1. cubic GaSb, Ru_i defect, in the growth regime where the defect forms most readily: r²SCAN+rVV10 with HSE06 band edges energy of formation for net charge +2 with the electron chemical potential at the VBM 3.40 eV, energy of formation for net charge +1 with the electron chemical potential at the VBM 3.08 eV, energy of formation for net charge -1 with the electron chemical potential at the VBM 4.29 eV, energy of formation for net charge -2 with the electron chemical potential at the VBM 5.08 eV
2. Rb3(SH)2(SeH) in P21/c: r²SCAN+rVV10 modulus of rigidity (G) 6 GPa, Young's modulus (Y) 15 GPa
3. yttrium nickel gold germanide (Y2Ni4AuGe3) in P-4m2: r²SCAN perceptual lightness L* 79, CIE a* -3, yellowness (b*) 11, C* (CIELAB color) 11
4. Ca2Bi2(PO4)3Cl in P1: r²SCAN+rVV10 bulk modulus B 55 GPa
5. In2Al3P4Sb in Cm: GGA-PBEsol formation enthalpy -0.34 eV per atom
6. C10H8Ag3ClN2O4S2 in C2/c: r²SCAN+rVV10 dE_g/dP -73.3 meV/GPa, computed ∂E_g/∂(ln V) 1.51 eV, computed direct band gap deformation potential ∂E_g,dir/∂ln V 1.48 eV, B 20.6 GPa
7. LaRuSn3 in Pm-3n: r²SCAN second-order elastic constant C11 134 GPa, second-order elastic constant C12 75.5 GPa, second-order elastic constant C44 43.3 GPa
8. RbScGeS4 in P21/m: r²SCAN+rVV10 computed smallest direct gap 1.98 eV
9. Na3CaCrRe3B8P16 in R3m: HSE V/N 14.2 Å³ per atom
10. amorphous Fe81B13.5Si3.5C2: r²SCAN (remark: a learned potential made the glass) specific heat capacity in the harmonic approximation at 500 K 0.493 J/(g K), specific heat capacity in the harmonic approximation at 600 K 0.501 J/(g K)
11. C18H10N4O4Zn in P-1: r²SCAN+rVV10 second-order elastic constant C11 29.1 GPa, second-order elastic constant C12 13.7 GPa, second-order elastic constant C13 18.0 GPa, second-order elastic constant C22 55.6 GPa, second-order elastic constant C23 13.2 GPa, second-order elastic constant C33 46.2 GPa
12. strontium aluminum oxide (SrAl4O7) in C2/c: GGA-PBEsol static k value 8.3
13. MgAu12Zn6 intermetallic in R-3: r²SCAN resistivity–mean free path product along the worst axis 13.2 ×10⁻¹⁶ Ω m²
14. cesium calcium fluoride (Cs3Ca4F12) in Im-3m: HSE computed band gap in one spin channel 9.33 eV
15. magnesium mercury sulfide (Mg3HgS4) in P-43m: r²SCAN bulk modulus B 59 GPa
16. klebelsbergite (Sb4O4(SO4)(OH)2), V_H defect, 4a site at x = 0.14, y = -0.02, z = 0.11, in equilibrium with the competing phases the host would decompose into: r²SCAN with HSE06 band edges (remark: further charges may be stable) defect formation energy with E_F halfway between the VBM and CBM 0.30 eV